At the r2SCAN level, In_Si at the ZrSi2(010)/Si(001) interface (1.69×10¹⁴/cm²) (remark: the contact is strongly strained; an idealized interface; this method failed its lab check) shows a relative energy ΔE at the substitutional Si site in the third atomic layer of ZrSi2 (main interface site taken as zero) of 0.16 eV and a substitutional impurity energy on the silicon site in the bulk region of ZrSi2, referenced to the principal interface site of -0.42 eV. According to HSE06, Ge on (111) Si with Be substitution for either Ge or Si at the interface (1.95×10¹⁴/cm²) has a relative energy when substituting for Si in the bulk-like region of Si (main interface site = 0) of 1.23 eV, an energy difference ΔE (substitutional site in the 2nd Ge atomic plane minus main interfacial site) of 0.00 eV and a relative energy when substituting for Ge in the bulk-like region of Ge (main interface site = 0) of -0.19 eV. At the r2SCAN level, Mg substituting for In at the Au(001)/InP(001) interface (1.43×10¹⁴/cm²) (remark: a lone dopant may differ; an idealized interface; this method failed its lab check on Si and Ge) shows a substitutional impurity energy on the indium site in the bulk region of InP, referenced to the principal interface site of 0.75 eV, an energy for In-site substitution in the seventh InP atomic plane with respect to the main interfacial site of 0.59 eV, a relative energy ΔE at the substitutional In site in the third atomic layer of InP (main interface site taken as zero) of 0.20 eV and an energy difference ΔE for In-site substitution in the first InP atomic layer, measured from the main interface site of 0.00 eV. At the r2SCAN level, TiN(001) contact to Si(001) with tin substituted for silicon at the interface (1.35×10¹⁴/cm²) (remark: an idealized interface; this method failed its lab check) shows a relative energy when substituting for Si in the bulk-like region of Si (main interface site = 0) of 0.48 eV, an energy change on moving the dopant from the main interface site to the Si lattice site in the seventh atomic layer on the Si side of 0.46 eV, a ΔE (substituting for Si in Si atomic layer 3, relative to the main interface site) of 0.11 eV, an energy difference ΔE (substitutional site in the 2nd Si atomic plane minus main interfacial site) of 0.08 eV and a total energy with the impurity replacing Si in the first atomic layer of Si minus that with it at the main interface site of 0.00 eV. At the HSE06 level, Sn in place of Si at the interface of NiSi2(001) on Si(001) (1.69×10¹⁴ per cm²) (remark: an idealized interface; the same calculation in r2SCAN failed its lab check) shows a relative energy when substituting for Si in the bulk-like region of Si (main interface site = 0) of 0.03 eV, a ΔE (substituting for Si in Si atomic layer 3, relative to the main interface site) of 0.00 eV and a substitutional impurity energy on the silicon site in the bulk region of NiSi2, referenced to the principal interface site of 0.72 eV. At the r2SCAN level, Pd in place of Ni at the interface of NiSi(010) on Si(001) (1.69×10¹⁴ per cm²) (remark: an idealized interface; this method failed its lab check) shows an energy of an interstitial in bulk Si relative to the main interface site of 1.89 eV, an energy for Ni-site substitution in the second NiSi atomic layer with respect to the main interfacial site of 0.00 eV, a relative energy ΔE at the substitutional Ni site in the third atomic layer of NiSi (main interface site taken as zero) of 0.49 eV and a substitutional impurity energy on the nickel site in the bulk region of NiSi, referenced to the principal interface site of 0.39 eV. At the r2SCAN level, indium replacing silicon at the interface of C54 TiSi2(311) on Si(111) (1.3×10¹⁴/cm²) (remark: the contact is strongly strained; an idealized interface; this method failed its lab check) shows a relative energy when substituting for Si in the bulk-like region of Si (main interface site = 0) of 1.37 eV, an energy for Si-site substitution in the sixth atomic plane of Si with respect to the main interfacial site of 1.25 eV, a ΔE (substituting for Si in Si atomic layer 3, relative to the main interface site) of 0.76 eV, an energy difference ΔE (substitutional site in the 2nd Si atomic plane minus main interfacial site) of 0.00 eV, a total energy with the impurity replacing Si in the first atomic layer of Si minus that with it at the main interface site of 0.00 eV and an E_bulk − E_interface for a substitutional dopant on the Si site of C54-TiSi2, with E_interface taken at the main interface site of 1.18 eV. According to r2SCAN, As in place of Si at the interface of CoSi2(111) on Si(111), type B (1.95×10¹⁴ per cm²) (remark: the contact is strongly strained; an idealized interface; this method failed its lab check) has a relative energy when substituting for Si in the bulk-like region of Si (main interface site = 0) of 0.79 eV, an energy for Si-site substitution in the sixth atomic plane of Si with respect to the main interfacial site of 0.70 eV, a ΔE (substituting for Si in Si atomic layer 3, relative to the main interface site) of 0.54 eV, an energy difference ΔE (substitutional site in the 2nd Si atomic plane minus main interfacial site) of 0.00 eV, a total energy with the impurity replacing Si in the first atomic layer of Si minus that with it at the main interface site of 0.42 eV and an energy difference ΔE for Si-site substitution in the first CoSi2 atomic layer, measured from the main interface site of 0.84 eV.